Computed values

DFT-r2SCAN predicts that hexagonal Pd2Si3 (space group No. 194) has an absorption cross section per unit volume of a small sphere in water from 400 to 700 nm of 16 μm²/μm³ and an absorption cross section per unit volume of a small sphere in water from 700 to 1350 nm of 7.8 μm²/μm³.
DFT-HSE06 predicts that Li4CoSiO6 (space group C2) has a calculated E_g^dir of 2.78 eV.
r2SCAN+rVV10 with HSE06 band edges predicts that a Se antisite on the Hg site (Se_Hg) in orthorhombic MgHg2Se3 (space group No. 44) (remark: further charges may be stable) has a 0–0 transition energy for electron capture starting from charge state +1 of 0.61 eV, a Franck-Condon shift d_FC for capture of an electron by a center of charge +1 of 0.55 eV, an average vibrational quantum for electron capture by a centre of charge +1 of 19 meV, a lower limit of the Huang-Rhys parameter for electron capture at q = +1 of 29.6 and a classical electron capture barrier for charge state +1 of 0.00 eV.
r2SCAN with HSE06 band edges gives a Pt interstitial defect (Pt_i) in zinc-blende GaAs (space group No. 216) (remark: further charges may be stable) a N_unpaired (q = +1) of 1 and a N_unpaired (q = 0) of 0.00.
r2SCAN+U gives monoclinic Ca3AcTi4O12 (space group No. 6) a g(E_F) of 0.15 per eV per atom.
r2SCAN+rVV10 gives rhombohedral CuSbAsTe (space group No. 166) a mass per unit volume of 6.22 g/cm3.
DFT-r2SCAN predicts that Na2TiPoO6 (space group R3) has a distance between the nearest titanium and oxygen atoms of 1.91 Å, a distance between the nearest polonium and oxygen atoms of 2.02 Å and a distance between the nearest sodium and oxygen atoms of 2.32 Å.
DFT-r2SCAN predicts that rhombohedral La6UO12 (space group No. 148) (T/K = 600) has an a-axis κ_ph within one 100 nm crystallite of 1.9 W/m-K, a κ_L along b in a single 100 nm grain of 1.9 W/m-K and a c-axis lattice thermal conductivity of a single 100 nm grain of 2.1 W/m-K.